Simulation summary

According to r2SCAN, Rh₂La₂H₅ [Imma, no. 74] has a states at the Fermi level per eV per atom of its element (La 5d) of 0.71, a states at the Fermi level per eV per atom of its element (La 4f) of 0.074, a states at the Fermi level per eV per atom of its element (Rh 4d) of 0.51 and a states at the Fermi level per eV per atom of its element (H 1s) of 0.046. According to r²SCAN+rVV10, Ca2Ge2Sb [P4/mbm] has a states at the Fermi level per eV per atom of its element (Ca 3d) of 0.14, a states at the Fermi level per eV per atom of its element (Ge 4s) of 0.029, a states at the Fermi level per eV per atom of its element (Ge 4p) of 0.23, a states at the Fermi level per eV per atom of its element (Sb 5s) of 0.049 and a states at the Fermi level per eV per atom of its element (Sb 5p) of 0.20. According to r2SCAN, In₂Au₃ [P-3m1, no. 164] has a states at the Fermi level per eV per atom of its element (Au 5d) of 0.070, a states at the Fermi level per eV per atom of its element (In 5s) of 0.10 and a states at the Fermi level per eV per atom of its element (In 5p) of 0.30. At the r2SCAN level, Fe₁₂CrGe₃ [Pm-3m, no. 221] shows a states at the Fermi level per eV per atom of its element (Cr 3d) of 0.91, a states at the Fermi level per eV per atom of its element (Fe 3d) of 0.88, a states at the Fermi level per eV per atom of its element (Ge 4s) of 0.037 and a states at the Fermi level per eV per atom of its element (Ge 4p) of 0.29. According to r2SCAN, Zn₃NiNb₂ [P6₃/mmc, no. 194] has a states at the Fermi level per eV per atom of its element (Nb 4d) of 1.29, a states at the Fermi level per eV per atom of its element (Ni 3d) of 0.74 and a states at the Fermi level per eV per atom of its element (Zn 3d) of 0.023. At the r²SCAN+rVV10 level, Bi₂YBa₂ [Ibam, no. 72] shows a states at the Fermi level per eV per atom of its element (Ba 5d) of 0.44, a states at the Fermi level per eV per atom of its element (Y 4d) of 0.77, a states at the Fermi level per eV per atom of its element (Bi 6s) of 0.008 and a states at the Fermi level per eV per atom of its element (Bi 6p) of 0.057. According to r2SCAN, ZnIr₃Mg₂Y₃ [Amm2, no. 38] has a states at the Fermi level per eV per atom of its element (Y 4d) of 0.55, a states at the Fermi level per eV per atom of its element (Ir 5d) of 0.28 and a states at the Fermi level per eV per atom of its element (Zn 3d) of 0.010. At the r2SCAN level, Fe2RhPt6 [C2/m] shows a states at the Fermi level per eV per atom of its element (Fe 3d) of 0.72, a states at the Fermi level per eV per atom of its element (Rh 4d) of 1.03 and a states at the Fermi level per eV per atom of its element (Pt 5d) of 0.67. According to r2SCAN, BiPd₆V [P4/mmm, no. 123] has a states at the Fermi level per eV per atom of its element (V 3d) of 1.73, a states at the Fermi level per eV per atom of its element (Pd 4d) of 0.29, a states at the Fermi level per eV per atom of its element (Bi 6s) of 0.016 and a states at the Fermi level per eV per atom of its element (Bi 6p) of 0.56. According to r2SCAN, NaTl [Fd-3m] has a states at the Fermi level per eV per atom of its element (Tl 6s) of 0.073 and a states at the Fermi level per eV per atom of its element (Tl 6p) of 0.38. According to r2SCAN, SnInRu₂ [Fm-3m, no. 225] has a states at the Fermi level per eV per atom of its element (Ru 4d) of 0.46, a states at the Fermi level per eV per atom of its element (In 5s) of 0.033, a states at the Fermi level per eV per atom of its element (In 5p) of 0.10, a states at the Fermi level per eV per atom of its element (Sn 5s) of 0.036 and a states at the Fermi level per eV per atom of its element (Sn 5p) of 0.092. According to r2SCAN, YAgGa5 [P4/mmm] has a states at the Fermi level per eV per atom of its element (Y 4d) of 0.41, a states at the Fermi level per eV per atom of its element (Ag 4d) of 0.10, a states at the Fermi level per eV per atom of its element (Ga 4s) of 0.11 and a states at the Fermi level per eV per atom of its element (Ga 4p) of 0.29. According to r²SCAN+rVV10, Nb₂TaTe₆ [C2/m, no. 12] has a states at the Fermi level per eV per atom of its element (Ta 5d) of 0.56, a states at the Fermi level per eV per atom of its element (Nb 4d) of 1.22, a states at the Fermi level per eV per atom of its element (Te 5s) of 0.011 and a states at the Fermi level per eV per atom of its element (Te 5p) of 0.22. According to r2SCAN, GaIr₂ [P2/m, no. 10] has a states at the Fermi level per eV per atom of its element (Ir 5d) of 0.55, a states at the Fermi level per eV per atom of its element (Ga 4s) of 0.037 and a states at the Fermi level per eV per atom of its element (Ga 4p) of 0.11. According to r2SCAN, GaIn₂Zn [P4/mmm, no. 123] has a states at the Fermi level per eV per atom of its element (Zn 3d) of 0.008, a states at the Fermi level per eV per atom of its element (In 5s) of 0.14, a states at the Fermi level per eV per atom of its element (In 5p) of 0.29, a states at the Fermi level per eV per atom of its element (Ga 4s) of 0.13 and a states at the Fermi level per eV per atom of its element (Ga 4p) of 0.29. At the r2SCAN level, IrSrAs₂ [Cmcm, no. 63] shows a states at the Fermi level per eV per atom of its element (Sr 4d) of 0.21, a states at the Fermi level per eV per atom of its element (Ir 5d) of 0.50, a states at the Fermi level per eV per atom of its element (As 4s) of 0.040 and a states at the Fermi level per eV per atom of its element (As 4p) of 0.34. At the r2SCAN level, CrMo₂Ta [P4mm, no. 99] shows a states at the Fermi level per eV per atom of its element (Ta 5d) of 0.24, a states at the Fermi level per eV per atom of its element (Mo 4d) of 0.31 and a states at the Fermi level per eV per atom of its element (Cr 3d) of 0.61. According to r2SCAN, ZnPd₄Ca₂Si₃ [P-4m2, no. 115] has a states at the Fermi level per eV per atom of its element (Ca 3d) of 0.41, a states at the Fermi level per eV per atom of its element (Pd 4d) of 0.26, a states at the Fermi level per eV per atom of its element (Zn 3d) of 0.011 and a states at the Fermi level per eV per atom of its element (Si 3p) of 0.64. At the r2SCAN level, Sn₂Ga₂Ag₇Mg [Cmmm, no. 65] shows a states at the Fermi level per eV per atom of its element (Ag 4d) of 0.049, a states at the Fermi level per eV per atom of its element (Ga 4s) of 0.13, a states at the Fermi level per eV per atom of its element (Ga 4p) of 0.38, a states at the Fermi level per eV per atom of its element (Sn 5s) of 0.081 and a states at the Fermi level per eV per atom of its element (Sn 5p) of 0.50. According to r2SCAN, CaMnTa2N4 [Cmcm] has a states at the Fermi level per eV per atom of its element (Ca 3d) of 0.008, a states at the Fermi level per eV per atom of its element (Mn 3d) of 0.086, a states at the Fermi level per eV per atom of its element (Ta 5d) of 0.097 and a states at the Fermi level per eV per atom of its element (N 2p) of 0.019. According to r2SCAN, OsHfSi [P-62m, no. 189] has a states at the Fermi level per eV per atom of its element (Hf 5d) of 0.43, a states at the Fermi level per eV per atom of its element (Os 5d) of 0.47 and a states at the Fermi level per eV per atom of its element (Si 3p) of 0.17. At the r2SCAN level, AlIr₂ZrLa [I-4m2, no. 119] shows a states at the Fermi level per eV per atom of its element (La 5d) of 0.83, a states at the Fermi level per eV per atom of its element (La 4f) of 0.093, a states at the Fermi level per eV per atom of its element (Zr 4d) of 0.81, a states at the Fermi level per eV per atom of its element (Ir 5d) of 0.38 and a states at the Fermi level per eV per atom of its element (Al 3p) of 0.62. According to r2SCAN, CuPd₆W [P4/mmm, no. 123] has a states at the Fermi level per eV per atom of its element (W 5d) of 0.75, a states at the Fermi level per eV per atom of its element (Pd 4d) of 0.33 and a states at the Fermi level per eV per atom of its element (Cu 3d) of 0.35. At the r2SCAN level, Ga₂ZnPdY [I-4m2, no. 119] shows a states at the Fermi level per eV per atom of its element (Y 4d) of 0.98, a states at the Fermi level per eV per atom of its element (Pd 4d) of 0.32, a states at the Fermi level per eV per atom of its element (Zn 3d) of 0.020, a states at the Fermi level per eV per atom of its element (Ga 4s) of 0.050 and a states at the Fermi level per eV per atom of its element (Ga 4p) of 0.47. According to r2SCAN, Y2MgNi4Sn3 [P-4m2] has a states at the Fermi level per eV per atom of its element (Y 4d) of 0.85, a states at the Fermi level per eV per atom of its element (Ni 3d) of 0.62, a states at the Fermi level per eV per atom of its element (Sn 5s) of 0.035 and a states at the Fermi level per eV per atom of its element (Sn 5p) of 0.42. At the r2SCAN level, Al₃Zr₃C [Fd-3m, no. 227] shows a states at the Fermi level per eV per atom of its element (Zr 4d) of 1.24, a states at the Fermi level per eV per atom of its element (Al 3p) of 0.31 and a states at the Fermi level per eV per atom of its element (C 2p) of 0.17. At the r2SCAN level, Rh₃Y₂Si [R-3m, no. 166] shows a states at the Fermi level per eV per atom of its element (Y 4d) of 0.42, a states at the Fermi level per eV per atom of its element (Rh 4d) of 0.39 and a states at the Fermi level per eV per atom of its element (Si 3p) of 0.40. At the r2SCAN level, IrNiFe₆ [Cmmm, no. 65] shows a states at the Fermi level per eV per atom of its element (Fe 3d) of 0.40, a states at the Fermi level per eV per atom of its element (Ni 3d) of 0.73 and a states at the Fermi level per eV per atom of its element (Ir 5d) of 0.25. At the r2SCAN level, TaSc₂C₃ [C2/m, no. 12] shows a states at the Fermi level per eV per atom of its element (Sc 3d) of 0.27, a states at the Fermi level per eV per atom of its element (Ta 5d) of 0.16 and a states at the Fermi level per eV per atom of its element (C 2p) of 0.54. At the r2SCAN level, Rh₅Ba₂As₄ [Fmmm, no. 69] shows a states at the Fermi level per eV per atom of its element (Ba 5d) of 0.26, a states at the Fermi level per eV per atom of its element (Rh 4d) of 0.61, a states at the Fermi level per eV per atom of its element (As 4s) of 0.027 and a states at the Fermi level per eV per atom of its element (As 4p) of 0.39. At the r2SCAN level, Sn₂Ni₉Cr [P4/mmm, no. 123] shows a states at the Fermi level per eV per atom of its element (Cr 3d) of 1.13, a states at the Fermi level per eV per atom of its element (Ni 3d) of 0.69, a states at the Fermi level per eV per atom of its element (Sn 5s) of 0.029 and a states at the Fermi level per eV per atom of its element (Sn 5p) of 0.18. According to r2SCAN, AlFeV [I4mm, no. 107] has a states at the Fermi level per eV per atom of its element (V 3d) of 1.15, a states at the Fermi level per eV per atom of its element (Fe 3d) of 0.66 and a states at the Fermi level per eV per atom of its element (Al 3p) of 0.15.